Computed values

- Pt2Si3 (P6_3/mmc), rhenium-on-platinum substitution (Re_Pt), x_Re = 25%: r2SCAN meta-GGA density of states within about 0.4 eV of the Fermi energy 0.363 states/eV per atom
- USi2 (I4_1/amd): MACE-MPA-0 (machine-learned potential) ΔE_f -0.3 eV atom⁻¹; vs experimental value: formation enthalpy -129.7 kJ/mol, or -0.4481 eV/atom (tetragonal, 298 K)